First-principles data

Q: What does r²SCAN give for calcium manganese iridium germanide (Ca2MnIr3Ge4) (space group P-4m2, tetragonal)?
A: The shear modulus μ is 35.8 GPa, the Young modulus is 98.0 GPa, the Poisson ratio is 0.37, the volumetric mass density is 9.18 g/cm3, the K is 122 GPa and the universal anisotropic index is 0.44.

Q: What does r²SCAN+U give for CaAgNiF6 (space group C2/c)?
A: The shear modulus μ is 22.8 GPa, the Young modulus is 61.5 GPa, the Poisson ratio is 0.35, the volumetric mass density is 4.36 g/cm3, the K is 59.8 GPa and the universal anisotropic index is 1.0.

Q: What does r²SCAN give for sodium magnesium ruthenium hydride (Na2MgRuH6) (space group Fm-3m, cubic)?
A: The shear modulus μ is 48 GPa and the Young modulus is 115 GPa.

Task: estimate the r²SCAN+rVV10 result for gadolinium bismuth telluride (GdBiTe3) (space group R-3m, rhombohedral).
Answer: shear modulus μ 16 GPa and Young modulus 39 GPa